According to r2SCAN, Fe$_4$Si$_2$Zr in Pnnm has an isochoric heat capacity (50 K) of 23.1 J/(mol K), an isochoric heat capacity (100 K) of 77.0 J/(mol K), an isochoric heat capacity (200 K) of 134.4 J/(mol K), an isochoric heat capacity (298 K) of 154.0 J/(mol K), an isochoric heat capacity (600 K) of 169.4 J/(mol K) and an isochoric heat capacity (1000 K) of 172.9 J/(mol K). According to r2SCAN, B11 AgZr has an isochoric heat capacity (50 K) of 18.6 J/(mol K), an isochoric heat capacity (100 K) of 36.6 J/(mol K), an isochoric heat capacity (200 K) of 45.8 J/(mol K), an isochoric heat capacity (298 K) of 48.0 J/(mol K), an isochoric heat capacity (600 K) of 49.4 J/(mol K) and an isochoric heat capacity (1000 K) of 49.8 J/(mol K). At the r2SCAN level, Cu$_4$P$_{10}$Sn in R3m shows an isochoric heat capacity (50 K) of 74 J/(mol K), an isochoric heat capacity (100 K) of 159 J/(mol K), an isochoric heat capacity (200 K) of 270 J/(mol K), an isochoric heat capacity (298 K) of 318 J/(mol K), an isochoric heat capacity (600 K) of 358 J/(mol K) and an isochoric heat capacity (1000 K) of 369 J/(mol K). According to r2SCAN, InMgS$_4$Y in Imma has an isochoric heat capacity (50 K) of 39.2 J/(mol K), an isochoric heat capacity (100 K) of 93.8 J/(mol K), an isochoric heat capacity (200 K) of 144.2 J/(mol K), an isochoric heat capacity (298 K) of 159.6 J/(mol K), an isochoric heat capacity (600 K) of 170.8 J/(mol K) and an isochoric heat capacity (1000 K) of 172.9 J/(mol K). At the r2SCAN level, ordered GaAs$_{0.75}$P$_{0.25}$ in P$\bar{4}$3m shows an isochoric heat capacity (50 K) of 12.0 J/(mol K), an isochoric heat capacity (100 K) of 27.2 J/(mol K), an isochoric heat capacity (200 K) of 41.4 J/(mol K), an isochoric heat capacity (298 K) of 45.6 J/(mol K), an isochoric heat capacity (600 K) of 48.8 J/(mol K) and an isochoric heat capacity (1000 K) of 49.4 J/(mol K). According to r2SCAN, O$_7$RuY$_3$ in C222$_1$ has an isochoric heat capacity (50 K) of 31 J/(mol K), an isochoric heat capacity (100 K) of 88 J/(mol K), an isochoric heat capacity (200 K) of 173 J/(mol K), an isochoric heat capacity (298 K) of 216 J/(mol K), an isochoric heat capacity (600 K) of 256 J/(mol K) and an isochoric heat capacity (1000 K) of 267 J/(mol K). At the r2SCAN level, Ba$_3$Si$_4$ in P4$_2$/mnm shows an isochoric heat capacity (50 K) of 66.5 J/(mol K), an isochoric heat capacity (100 K) of 113.4 J/(mol K), an isochoric heat capacity (200 K) of 149.8 J/(mol K), an isochoric heat capacity (298 K) of 161.7 J/(mol K), an isochoric heat capacity (600 K) of 171.5 J/(mol K) and an isochoric heat capacity (1000 K) of 173.6 J/(mol K). At the r²SCAN+U level, CoF$_6$Si in R$\bar{3}$ shows an isochoric heat capacity (50 K) of 21.6 J/(mol K), an isochoric heat capacity (100 K) of 60.0 J/(mol K), an isochoric heat capacity (200 K) of 117.6 J/(mol K), an isochoric heat capacity (298 K) of 149.6 J/(mol K), an isochoric heat capacity (600 K) of 184.0 J/(mol K) and an isochoric heat capacity (1000 K) of 193.6 J/(mol K). According to r²SCAN+rVV10, Br$_4$I$_3$Nb$_3$Se in P3m1 has an isochoric heat capacity (50 K) of 102 J/(mol K), an isochoric heat capacity (100 K) of 190 J/(mol K), an isochoric heat capacity (200 K) of 246 J/(mol K), an isochoric heat capacity (298 K) of 261 J/(mol K), an isochoric heat capacity (600 K) of 271 J/(mol K) and an isochoric heat capacity (1000 K) of 273 J/(mol K). According to r²SCAN+U, Mn2(SO4)(OH)2 in C2/c has an isochoric heat capacity (50 K) of 31 J/(mol K), an isochoric heat capacity (100 K) of 76 J/(mol K), an isochoric heat capacity (200 K) of 135 J/(mol K), an isochoric heat capacity (298 K) of 172 J/(mol K), an isochoric heat capacity (600 K) of 224 J/(mol K) and an isochoric heat capacity (1000 K) of 246 J/(mol K). According to r2SCAN, FLu$_3$O$_{12}$Se$_4$ in P6$_3$ has an isochoric heat capacity (50 K) of 84 J/(mol K), an isochoric heat capacity (100 K) of 188 J/(mol K), an isochoric heat capacity (200 K) of 316 J/(mol K), an isochoric heat capacity (298 K) of 384 J/(mol K), an isochoric heat capacity (600 K) of 460 J/(mol K) and an isochoric heat capacity (1000 K) of 484 J/(mol K). At the r2SCAN level, KNaO$_7$P$_2$Zn in P2$_1$/c shows an isochoric heat capacity (50 K) of 50 J/(mol K), an isochoric heat capacity (100 K) of 104 J/(mol K), an isochoric heat capacity (200 K) of 168 J/(mol K), an isochoric heat capacity (298 K) of 206 J/(mol K), an isochoric heat capacity (600 K) of 263 J/(mol K) and an isochoric heat capacity (1000 K) of 284 J/(mol K). According to r2SCAN, Cu$_2$O$_4$Sr in I4$_1$/a has an isochoric heat capacity (50 K) of 18.9 J/(mol K), an isochoric heat capacity (100 K) of 55.3 J/(mol K), an isochoric heat capacity (200 K) of 105.7 J/(mol K), an isochoric heat capacity (298 K) of 133.7 J/(mol K), an isochoric heat capacity (600 K) of 161.7 J/(mol K) and an isochoric heat capacity (1000 K) of 170.1 J/(mol K). At the r2SCAN level, orthorhombic SiSr$_2$ shows an isochoric heat capacity (50 K) of 32.1 J/(mol K), an isochoric heat capacity (100 K) of 55.8 J/(mol K), an isochoric heat capacity (200 K) of 69.0 J/(mol K), an isochoric heat capacity (298 K) of 72.0 J/(mol K), an isochoric heat capacity (600 K) of 74.1 J/(mol K) and an isochoric heat capacity (1000 K) of 74.7 J/(mol K). At the r2SCAN level, La2SiO4(CO3) in P-1 shows an isochoric heat capacity (50 K) of 34 J/(mol K), an isochoric heat capacity (100 K) of 88 J/(mol K), an isochoric heat capacity (200 K) of 151 J/(mol K), an isochoric heat capacity (298 K) of 186 J/(mol K), an isochoric heat capacity (600 K) of 238 J/(mol K) and an isochoric heat capacity (1000 K) of 258 J/(mol K). According to r2SCAN, Ba$_3$CuO$_6$Pt in C2/c has an isochoric heat capacity (50 K) of 56 J/(mol K), an isochoric heat capacity (100 K) of 120 J/(mol K), an isochoric heat capacity (200 K) of 195 J/(mol K), an isochoric heat capacity (298 K) of 230 J/(mol K), an isochoric heat capacity (600 K) of 262 J/(mol K) and an isochoric heat capacity (1000 K) of 270 J/(mol K). According to r2SCAN, La2N2S in C2/c has an isochoric heat capacity (50 K) of 26.0 J/(mol K), an isochoric heat capacity (100 K) of 59.5 J/(mol K), an isochoric heat capacity (200 K) of 92.0 J/(mol K), an isochoric heat capacity (298 K) of 105.0 J/(mol K), an isochoric heat capacity (600 K) of 118.0 J/(mol K) and an isochoric heat capacity (1000 K) of 122.0 J/(mol K). At the r2SCAN level, aluminogermanate sodalite Al$_3$Ge$_3$INa$_4$O$_{12}$ shows an isochoric heat capacity (50 K) of 87 J/(mol K), an isochoric heat capacity (100 K) of 200 J/(mol K), an isochoric heat capacity (200 K) of 340 J/(mol K), an isochoric heat capacity (298 K) of 421 J/(mol K), an isochoric heat capacity (600 K) of 520 J/(mol K) and an isochoric heat capacity (1000 K) of 552 J/(mol K). According to r2SCAN, RuOF in P42/m has an isochoric heat capacity (50 K) of 6.3 J/(mol K), an isochoric heat capacity (100 K) of 22.2 J/(mol K), an isochoric heat capacity (200 K) of 45.6 J/(mol K), an isochoric heat capacity (298 K) of 57.3 J/(mol K), an isochoric heat capacity (600 K) of 69.3 J/(mol K) and an isochoric heat capacity (1000 K) of 72.9 J/(mol K). According to r²SCAN+rVV10, O$_3$Sn$_2$ in R$\bar{3}$ has an isochoric heat capacity (50 K) of 19.5 J/(mol K), an isochoric heat capacity (100 K) of 44.5 J/(mol K), an isochoric heat capacity (200 K) of 79.5 J/(mol K), an isochoric heat capacity (298 K) of 98.0 J/(mol K), an isochoric heat capacity (600 K) of 116.5 J/(mol K) and an isochoric heat capacity (1000 K) of 121.5 J/(mol K). According to r2SCAN, ScWN3 in P21/m has an isochoric heat capacity (50 K) of 12.5 J/(mol K), an isochoric heat capacity (100 K) of 33.5 J/(mol K), an isochoric heat capacity (200 K) of 68.0 J/(mol K), an isochoric heat capacity (298 K) of 88.5 J/(mol K), an isochoric heat capacity (600 K) of 112.5 J/(mol K) and an isochoric heat capacity (1000 K) of 120.0 J/(mol K). According to r2SCAN, chalcopyrite Ga$_{0.5}$Al$_{0.5}$As has an isochoric heat capacity (50 K) of 11.6 J/(mol K), an isochoric heat capacity (100 K) of 26.0 J/(mol K), an isochoric heat capacity (200 K) of 40.4 J/(mol K), an isochoric heat capacity (298 K) of 45.0 J/(mol K), an isochoric heat capacity (600 K) of 48.6 J/(mol K) and an isochoric heat capacity (1000 K) of 49.4 J/(mol K). At the r2SCAN level, Ba$_4$InO$_8$Sb in Cmmm shows an isochoric heat capacity (50 K) of 77 J/(mol K), an isochoric heat capacity (100 K) of 165 J/(mol K), an isochoric heat capacity (200 K) of 256 J/(mol K), an isochoric heat capacity (298 K) of 297 J/(mol K), an isochoric heat capacity (600 K) of 333 J/(mol K) and an isochoric heat capacity (1000 K) of 343 J/(mol K). At the r2SCAN level, Cl$_4$CuGa in P$\bar{4}$2c shows an isochoric heat capacity (50 K) of 58.8 J/(mol K), an isochoric heat capacity (100 K) of 96.0 J/(mol K), an isochoric heat capacity (200 K) of 128.4 J/(mol K), an isochoric heat capacity (298 K) of 138.6 J/(mol K), an isochoric heat capacity (600 K) of 147.0 J/(mol K) and an isochoric heat capacity (1000 K) of 148.8 J/(mol K). At the r²SCAN+U level, B$_2$Fe$_3$O$_6$ in Pnnm shows an isochoric heat capacity (50 K) of 22 J/(mol K), an isochoric heat capacity (100 K) of 75 J/(mol K), an isochoric heat capacity (200 K) of 145 J/(mol K), an isochoric heat capacity (298 K) of 184 J/(mol K), an isochoric heat capacity (600 K) of 238 J/(mol K) and an isochoric heat capacity (1000 K) of 258 J/(mol K). According to r2SCAN, LiMoO$_6$P in P2$_1$/c has an isochoric heat capacity (50 K) of 20.7 J/(mol K), an isochoric heat capacity (100 K) of 59.4 J/(mol K), an isochoric heat capacity (200 K) of 116.1 J/(mol K), an isochoric heat capacity (298 K) of 150.3 J/(mol K), an isochoric heat capacity (600 K) of 196.2 J/(mol K) and an isochoric heat capacity (1000 K) of 213.3 J/(mol K). According to r2SCAN, Al$_2$C$_3$Ti$_5$ MAX phase has an isochoric heat capacity (50 K) of 12 J/(mol K), an isochoric heat capacity (100 K) of 65 J/(mol K), an isochoric heat capacity (200 K) of 147 J/(mol K), an isochoric heat capacity (298 K) of 188 J/(mol K), an isochoric heat capacity (600 K) of 231 J/(mol K) and an isochoric heat capacity (1000 K) of 242 J/(mol K). According to r²SCAN+rVV10, Ge3TeSe2 in P3m1 has an isochoric heat capacity (50 K) of 70.8 J/(mol K), an isochoric heat capacity (100 K) of 118.8 J/(mol K), an isochoric heat capacity (200 K) of 140.4 J/(mol K), an isochoric heat capacity (298 K) of 145.2 J/(mol K), an isochoric heat capacity (600 K) of 148.8 J/(mol K) and an isochoric heat capacity (1000 K) of 149.4 J/(mol K). According to r2SCAN, Ti in P6/mmm has an isochoric heat capacity (50 K) of 4.3 J/(mol K), an isochoric heat capacity (100 K) of 13.8 J/(mol K), an isochoric heat capacity (200 K) of 21.2 J/(mol K), an isochoric heat capacity (298 K) of 23.1 J/(mol K), an isochoric heat capacity (600 K) of 24.5 J/(mol K) and an isochoric heat capacity (1000 K) of 24.8 J/(mol K). As measured, Ti (P63/mmc) has a heat capacity of 25 J/(mol K) (at STP). According to r²SCAN+rVV10, EuI$_3$Rb in Cmcm has an isochoric heat capacity (50 K) of 90.5 J/(mol K), an isochoric heat capacity (100 K) of 114.0 J/(mol K), an isochoric heat capacity (200 K) of 122.0 J/(mol K), an isochoric heat capacity (298 K) of 123.5 J/(mol K), an isochoric heat capacity (600 K) of 124.5 J/(mol K) and an isochoric heat capacity (1000 K) of 124.5 J/(mol K). According to r2SCAN, BiInO3 in R-3 has an isochoric heat capacity (50 K) of 24.5 J/(mol K), an isochoric heat capacity (100 K) of 53.5 J/(mol K), an isochoric heat capacity (200 K) of 90.0 J/(mol K), an isochoric heat capacity (298 K) of 105.5 J/(mol K), an isochoric heat capacity (600 K) of 119.0 J/(mol K) and an isochoric heat capacity (1000 K) of 122.5 J/(mol K). According to r2SCAN, alpha-O$_8$P$_2$Sr$_3$ has an isochoric heat capacity (50 K) of 49 J/(mol K), an isochoric heat capacity (100 K) of 116 J/(mol K), an isochoric heat capacity (200 K) of 187 J/(mol K), an isochoric heat capacity (298 K) of 229 J/(mol K), an isochoric heat capacity (600 K) of 287 J/(mol K) and an isochoric heat capacity (1000 K) of 309 J/(mol K).